DFT results

Cmc21 SrBi2Ta2O9(110) on P63/mmc MoS2(0001) by r2SCAN+rVV10 with HSE06 band edges -> valence band offset ΔE$_{v}$ (positive if lower in MoS$_{2}$) -1.43 eV, conduction band offset ΔE$_{c}$ (positive if lower in MoS$_{2}$) 0.86 eV
cubic silicon (100)/rhombohedral barium hexafluorostannate (10-10) heterojunction by r2SCAN+rVV10 with HSE06 band edges -> valence band offset ΔE$_{v}$ (positive if lower in BaSnF$_{6}$) 7.25 eV, conduction band offset ΔE$_{c}$ (positive if lower in BaSnF$_{6}$) 0.613 eV
tetragonal AlInP$_{2}$ (112) [zincblende (110)]/cubic aluminum arsenide (110) heterojunction by r2SCAN+rVV10 with HSE06 band edges (remark: not checked against measurements) -> valence band offset ΔE$_{v}$ (positive if lower in AlAs) -0.09 eV, conduction band offset ΔE$_{c}$ (positive if lower in AlAs) 0.12 eV
antifluorite potassium sulfide (110)/rhombohedral RbHoSe$_{2}$ (0001) heterojunction, coincidence cell 2 by r2SCAN+rVV10 with HSE06 band edges (remark: 4f levels left out) -> valence band offset ΔE$_{v}$ (positive if lower in RbHoSe$_{2}$) -0.853 eV, conduction band offset ΔE$_{c}$ (positive if lower in RbHoSe$_{2}$) -0.0617 eV
ilmenite-type calcium stannate (0001)/cubic silicon (110) heterojunction, coincidence cell 3 by r2SCAN+rVV10 with HSE06 band edges -> valence band offset ΔE$_{v}$ (positive if lower in Si) -0.910 eV, conduction band offset ΔE$_{c}$ (positive if lower in Si) 2.78 eV
cubic magnesium silicide (110)/monoclinic zirconium trisulfide (001) heterojunction by r2SCAN+rVV10 with HSE06 band edges -> valence band offset ΔE$_{v}$ (positive if lower in ZrS$_{3}$) 1.07 eV, conduction band offset ΔE$_{c}$ (positive if lower in ZrS$_{3}$) -0.36 eV
Fm-3m Rb2Se(110) on Fdd2 Ag2O3(110) by r2SCAN+rVV10 with HSE06 band edges -> valence band offset ΔE$_{v}$ (positive if lower in Ag$_{2}$O$_{3}$) 0.35 eV, conduction band offset ΔE$_{c}$ (positive if lower in Ag$_{2}$O$_{3}$) 1.28 eV
trigonal barium zincate (01-12)/sulvanite-type copper tantalum telluride (100) heterojunction by r2SCAN+rVV10 with HSE06 band edges -> valence band offset ΔE$_{v}$ (positive if lower in Cu$_{3}$TaTe$_{4}$) -1.17 eV, conduction band offset ΔE$_{c}$ (positive if lower in Cu$_{3}$TaTe$_{4}$) 1.18 eV
cubic zinc selenide (110)/monoclinic Ba$_{3}$As$_{14}$ (010) heterojunction by r2SCAN+rVV10 with HSE06 band edges -> valence band offset ΔE$_{v}$ (positive if lower in Ba$_{3}$As$_{14}$) -0.811 eV, conduction band offset ΔE$_{c}$ (positive if lower in Ba$_{3}$As$_{14}$) -0.228 eV
β-TeO$_{3}$ (10-11)/orthorhombic SrCaSi (100) heterojunction by r2SCAN+rVV10 with HSE06 band edges -> valence band offset ΔE$_{v}$ (positive if lower in SrCaSi) -2.17 eV, conduction band offset ΔE$_{c}$ (positive if lower in SrCaSi) 0.14 eV
F-43m SiGe(110) on I-42d CuGaSe2(110) by r2SCAN+rVV10 with HSE06 band edges (remark: not checked against measurements) -> valence band offset ΔE$_{v}$ (positive if lower in CuGaSe$_{2}$) 0.71 eV
tetragonal Ga$_{2}$AsP (112) [zincblende (110)]/tetragonal zinc tin phosphide (110) heterojunction, coincidence cell 3 by DFT-HSE06 (remark: not checked against measurements) -> valence band offset ΔE$_{v}$ (positive if lower in ZnSnP$_{2}$) 0.12 eV, conduction band offset ΔE$_{c}$ (positive if lower in ZnSnP$_{2}$) 0.16 eV